Simulation summary

At the SG4 level, Hf3ZrGeSi [C2, no. 5] shows a cell volume of 224.1 Å³, a number of atoms in the cell of 12 and a volume per atom of 18.68 Å³.

According to DFT (r2SCAN), Ni2CoAl3 [P4/mmm] has a cell volume of 69.38 Å³ and a number of formula units Z of 1.

According to hybrid DFT (HSE06), gallium(III) antimonide [Cmc21, no. 36] has a cell volume (8 atoms) of 231.3 Å³.

According to revTPSS, Mg4HfSnO8 [F-43m, no. 216] has a cell volume of 642.5 Å³ and a number of atoms in the cell of 56.

At the DFT (r2SCAN) level, BaCa2ZnS4 [Cmcm] shows a cell volume (32 atoms) of 776.0 Å³.

According to DFT (PBEsol), TiPdNiGa [F-43m, no. 216] has a cell volume of 217.0 Å³ and a number of formula units Z of 4.

At the DFT (r2SCAN) level, Mn3FeAg2Al6 [I4mm, no. 107] (remark: doubtful: the cell isn't fully relaxed) shows a cell volume (Z = 2) of 338.7 Å³.

According to rev-vdW-DF2, Sn2ZrS4Te2 [P-3m1, no. 164] has a cell volume of 231.4 Å³, a number of atoms in the cell of 9 and a volume per atom of 25.71 Å³.

According to DFT (r2SCAN), TaCo2PH [Cmcm, no. 63] has a cell volume of 202.2 Å³ and a number of formula units Z of 4.

According to DFT (r2SCAN), CuAg [Pmma, no. 51] has a cell volume (4 atoms) of 57.87 Å³.

At the r2SCAN+rVV10 level, Li3HfSnN3 [P3m1, no. 156] shows a cell volume (8 atoms) of 94.96 Å³ and a volume per atom of 11.87 Å³.

At the optB86b-vdW level, GeSb3Se6 [R3] shows a cell volume (hexagonal axes, Z = 3) of 867.0 Å³.

According to PET-OMAD-S (machine-learned potential), La2Ru2SiGe [Imma] has a cell volume (24 atoms) of 509.4 Å³.

According to r2SCAN+U, MnGeBO5 [Cmme] has a cell volume (32 atoms) of 305.6 Å³ and a volume per atom of 9.550 Å³.

According to PET-OMAD-S+D3(BJ) (machine-learned potential), monoclinic InSe [C2/m] has a cell volume (8 atoms) of 190.1 Å³ and a volume per atom of 23.77 Å³.

According to PET-OMAD-S (machine-learned potential), Cs2Se3 [Cmc21, no. 36] has a cell volume of 716.1 Å³ and a number of formula units Z of 4.